When fluorine incorporated on the tellurium sublattice (F_Te) in tetragonal ordered ZnTe₀.₅Se₀.₅ [P4̄m2] (under the most favorable growth conditions for the defect) is calculated with r2SCAN+rVV10 with HSE06 band edges, the defect formation energy at the valence band maximum (q = +1) is 0.25 eV, the defect formation energy at the valence band maximum (q = 0) is 1.87 eV and the defect formation energy at the valence band maximum (q = -1) is 2.68 eV.
We ran r2SCAN+rVV10 with HSE06 band edges on hydrogen at an interstitial site (Hᵢ) in tetragonal BaAl₂Te₄ [P4/nbm] (under the most favorable growth conditions for the defect) and found that its defect formation energy at the valence band maximum (q = +1) is 0.84 eV, its defect formation energy at the valence band maximum (q = 0) is 2.34 eV and its defect formation energy at the valence band maximum (q = -1) is 3.85 eV.